Simulation summary

[r²SCAN with HSE06 band edges] scandium indium oxide (ScInO3) (R-3), Zr-for-Sc substitution (Zr_Sc), growth conditions most conducive to defect formation (remark: further charges may be stable): ΔHf (EF = E_VBM + Eg/2) = -0.75 eV
[r²SCAN] BaRh2Al9 intermetallic (P6/mmm): C11 = 166 GPa, C12 = 63.6 GPa, C13 = 45.3 GPa, C33 = 159 GPa, C44 = 71.4 GPa
[HSE] hafnium titanium vanadium nitride (HfTiVN3) (P3m1): lowest zone-centre optic mode frequency (negative when imaginary) = 138.3 1/cm
[r²SCAN+U] AgCoSe2O6 (Pna21): me* = 1.00 m₀
[r²SCAN] Co2VAl intermetallic (Fm-3m), (110) slab: adsorption energy of the undissociated NH3 molecule with the r²SCAN meta-GGA = -1.15 eV
[r²SCAN+SOC] Mg2Cd3TeS4 (I-4m2), holes: maximum power factor per unit relaxation time (PF/τ) at 300 K = 28 ×10¹⁰ W/(m K² s), maximum power factor per unit relaxation time (PF/τ) at 600 K = 48 ×10¹⁰ W/(m K² s), maximum power factor per unit relaxation time (PF/τ) at 900 K = 59 ×10¹⁰ W/(m K² s)
[r²SCAN with HSE06 band edges] La2MgPtO6 (P21/c), Pt on Mg's site: zero-phonon line (ZPL) for electron capture at q = +2 = 2.02 eV, Franck–Condon shift for electron capture at charge +2 = 0.53 eV, mean phonon energy of the q → q − 1 electron-capture transition with q = +2 = 50 meV, lower bound on the Huang–Rhys factor S for electron capture in charge state +2 = 10.5, PL peak position for radiative electron capture by the +2 charge state = 1.49 eV
[r²SCAN] ZnBeGe2As4 (I-42m): average QTAIM atomic volume of Be = 2.6 Å³, average QTAIM atomic volume of Zn = 15.4 Å³, average QTAIM atomic volume of Ge = 19.2 Å³, average QTAIM atomic volume of As = 28.0 Å³
[r²SCAN+SOC] Sr3(BO3)2 (R-3c), electrons: 900 K Seebeck coefficient when doped to 1e+18 carriers per cubic centimeter = -545 uV/K, 900 K Seebeck coefficient when doped to 1e+19 carriers per cubic centimeter = -348 uV/K, 900 K Seebeck coefficient when doped to 1e+20 carriers per cubic centimeter = -165 uV/K
[r²SCAN+rVV10] hexagonal MoP(10-10) on top of cubic Ca3BiN(100): shortest nearest-neighbour distance across the interface = 1.62 Å
[HSE] OsRuRh8 (P2/m): E_form = 0.02 eV per atom
[HSE] barium lanthanum silver selenide (BaLaAgSe3) (Pnma): theoretical bandgap = 2.04 eV